DFT results

orthorhombic cesium zirconium fluoride (Cs2ZrF6) (space group Pnnm) by r2SCAN meta-GGA => unit cell volume (18 atoms) 355.5 Å³
cubic Ti-Ni-Cu-Al compound TiNiCuAl (space group F-43m) by r2SCAN+rVV10 => unit cell volume (Z = 4) 204.7 Å³
tetragonal silver mercury indium selenide (AgHg2InSe4) (space group I-42m) by r2SCAN+rVV10 => unit cell volume 452.8 Å³, number of formula units Z 2
Ca2SSe (space group R3m) by WC => unit cell volume (hexagonal axes) 291.4 Å³, number of formula units Z 3
orthorhombic gadolinium cobalt germanide (GdCoGe3) (space group Fmm2) by MACE-MPA-0 (machine-learned potential) => volume of the conventional unit cell 360.0 Å³, number of formula units Z 4
monoclinic Cs2Ge3S8Zn (space group P21/c) by r2SCAN+rVV10 (remark: it relaxed far from the starting structure) => cell volume (56 atoms) 1516 Å³
tetragonal Nb-Co-Al compound NbCoAl2 (space group I-4m2) by DFT (PBE) => unit-cell volume 116.1 Å³, number of atoms in the cell 8, volume per atom 14.51 Å³
Ba2Rh4Ge2AsP (space group Amm2) by PET-OMAD-S (machine-learned potential) => volume of the conventional unit cell 407.9 Å³, number of formula units Z 2
In2Sb5 (space group R-3m) by DFT (PBEsol) => volume of the unit cell (hexagonal axes) 550.9 Å³, number of formula units Z 3
trigonal Cd3SeTe2 (space group P-3m1) by DFT (PBEsol) => unit-cell volume (6 atoms) 152.8 Å³
ZnF2 (space group Fm-3m) by r2SCAN meta-GGA => volume of the unit cell 124.0 Å³, number of formula units Z 4
cubic nickel germanide (NiGe) (space group Pm-3m) by r2SCAN meta-GGA => conventional cell volume (Z = 1) 25.30 Å³
ST12 C by DFT (PBE) => unit-cell volume 67.45 Å³, number of atoms in the cell 12
monoclinic rubidium yttrium hafnium oxide (RbY3Hf2O9) (space group P21/m) by DFT (PBEsol) => volume of the unit cell 832.2 Å³, number of atoms in the cell 60, volume per atom 13.87 Å³
rhombohedral GeN8Si5 (space group R-3m) by PET-MAD-S 1.6 (machine-learned potential) => unit-cell volume (hexagonal axes) 357.0 Å³, number of atoms in the cell 42
rhombohedral Ga4HgSb4Te (space group R3m) by r2SCAN meta-GGA => volume of the conventional unit cell (hexagonal axes, Z = 3) 901.2 Å³, volume per atom 30.04 Å³
triclinic erbium platinum bromide (Er6PtBr10) (space group P-1) by r2SCAN+rVV10 => conventional cell volume 512.5 Å³, number of atoms in the cell 17, volume per atom 30.15 Å³
α-ThSi2-type LaSi2 (space group I41/amd) by r2SCAN meta-GGA => unit cell volume 262.7 Å³, number of formula units Z 4, volume per atom 21.89 Å³
rhombohedral Ba-Ga compound BaGa (space group R-3m) by DFT (PBEsol) => conventional cell volume (hexagonal axes, 12 atoms) 448.4 Å³
monoclinic magnesium cadmium tin telluride (Mg2CdSnTe4) (space group P2/m) by HSE06 hybrid DFT => conventional cell volume 224.9 Å³, number of atoms in the cell 8, volume per atom 28.11 Å³
orthorhombic mercury lead selenide (HgPbSe2) (space group Pmc21) by PET-OMat-S (machine-learned potential) => cell volume V 278.0 Å³, number of formula units Z 2
rhombohedral zinc indium titanium fluoride (Zn8InTi7F48) (space group R-3) by r2SCAN0 => volume of the conventional unit cell (hexagonal axes, Z = 3) 2529 Å³
orthorhombic beryllium nickel oxide (Be4NiO5) (space group Pmn21) by r2SCAN meta-GGA => conventional cell volume (40 atoms) 294.8 Å³
tetragonal magnesium zinc oxide (MgZnO2) (space group P-4m2) by PET-OMat-S (machine-learned potential) => unit cell volume 49.24 Å³, number of formula units Z 1